First-principles data

At the hybrid DFT (HSE06) level, Pb2HgSnTe2Se2 (P2/m) (remark: doubtful: the cells may differ in a second way, such as a distortion that only some of them made, so their differences needn't come from the stated change) shows a computed energy band gap of 0.00 eV.
At the HSE06+SOC level, mobile electrons in monoclinic lutetium pyrosilicate (P21/c) shows an absolute Seebeck coefficient S(T = 900 K) at doping level N = 1e+18 cm⁻³ of -537 uV/K, an absolute Seebeck coefficient S(T = 900 K) at doping level N = 1e+19 cm⁻³ of -340 uV/K and an absolute Seebeck coefficient S(T = 900 K) at doping level N = 1e+20 cm⁻³ of -158 uV/K.
At the DFT (r2SCAN) level, tetragonal Al4 Au1 Ba2 Zn3 (P-4m2) shows an imaginary dielectric function ε2 (interband only) at 0.5 eV of 50, an imaginary dielectric function ε2 (interband only) at 0.75 eV of 28, an imaginary dielectric function ε2 (interband only) at 1 eV of 23, an imaginary dielectric function ε2 (interband only) at 1.25 eV of 21, an imaginary dielectric function ε2 (interband only) at 1.5 eV of 19 and an imaginary dielectric function ε2 (interband only) at 2 eV of 20.
According to BEEF-vdW, cubic RbBH4 (F-43m) has an E_f of -0.40 eV/atom. Measurements on RbBH4 (Fm-3m) find a formation enthalpy of -246 kJ/mol (298 K).
At the r2SCAN+U level, CaLaCrMoO6 (Pc) shows a Mo 4d PDOS per atom integrated over occupied states of 3.8, a Mo 4d-band center vs. VBM (occupied states) of -4.10 eV, an O 2p PDOS per atom integrated over occupied states of 5.0 and an O 2p-band center vs. VBM (occupied states) of -3.89 eV.
According to DFT (r2SCAN), antifluorite magnesium silicide has a unit-cell edge length a of 6.328 angstrom, a ρ of 2.010 g cm⁻³, an average nearest-neighbor distance of 2.740 angstrom, a minimum first-shell coordination distance d_min of Si of 2.740 angstrom and a maximum first-shell bond length around silicon of 2.740 angstrom. Measurements on it find a = 6.35 Å (cF12) and a density of 1.99 g/cm³ (cubic, 298 K).
According to DFT (r2SCAN), Ba5Nb2O9(O2) (C2/c) has a G-modulus of 38.5 GPa, a Young's modulus E of 100 GPa, a transverse contraction ratio of 0.30, a ρ of 5.97 g cm⁻³, a hydrostatic bulk modulus of 80.3 GPa and a universal anisotropy index A^U of 0.46.
According to r2SCAN+U, CoIn2TeO8 (Cmmm) (at 300 K) has a wavenumber below which vibrational modes carry 50% of the heat current of 88 cm^-1 and a wavenumber below which vibrational modes carry 90% of the heat current of 231 cm^-1.
According to r2SCAN+U, V2WO6 (P42/mnm) has a Λ50 (r2SCAN+U phonon BTE, 300 K) of 32.8 nm, a relative weight of four-phonon processes in the scattering of heat-conducting phonons at 300 K (r2SCAN+U Boltzmann transport) of 4.9 % and a r2SCAN+U isotope effect P = κ_pure/κ_nat − 1 on the lattice thermal conductivity at 300 K of 0.53 %.
At the DFT (r2SCAN) level, triclinic Ba5 Hf2 N6 (P-1) shows a C44 of 29.0 GPa, a C55 of 29.7 GPa, a C66 of 23.8 GPa, a C14 of 0.6 GPa, a C15 of 5.3 GPa and a C16 of -3.1 GPa.
At the DFT (r2SCAN) level, hexagonal yttrium scandate (P63cm) shows a highest linear electro-optical (Pockels) coefficient of 1.67 pm/V, a max. electro-optic FOM (n³r) of 13.9 pm/V and a maximum electro-optic figure of merit n³r/ε (ε along the field) of 0.74 pm/V.
According to DFT (r2SCAN), tetragonal Ag4 Al1 Ba2 Ga3 (P-4m2) has a distance between the nearest silver and gallium atoms of 2.66 angstrom, a distance between the nearest silver and aluminum atoms of 2.70 angstrom and a distance between the nearest barium and silver atoms of 3.54 angstrom.
According to r2SCAN+rVV10, tetragonal Ge1 O6 Sn2 (P42/mnm) has an E_f of -1.91 eV/atom.
At the SOGGA11 level, orthorhombic P1 Zn1 Zr3 (Cmcm) (on the lattice of Zr3SiP) shows a DOS near EF (about ±0.2 eV) of 1.022 states/eV per atom.
According to Boltzmann equation in r2SCAN, n = 3 Ruddlesden-Popper Ca4Ti3O10 has an off-diagonal fraction κOD/κL at 300 K (BTE, r2SCAN) of 53.21 % and a mean relative phonon linewidth at 300 K (r2SCAN) of 4.7 %.
At the r2SCAN+rVV10 level, Fm-3m AgCl(110) on Fddd Sc2Se3(001) shows a separation work of 1.18 J m⁻², a d_min (film–substrate) of 2.63 angstrom and an interface dipole of 0.722 eV.